crystal	space group	theory	result
InZnMn₂	P4/mmm, no. 123	r2SCAN	magnetization M 0.00 μ_B/atom
LaRhP	I41md	r2SCAN	enthalpy of formation -1.40 eV atom⁻¹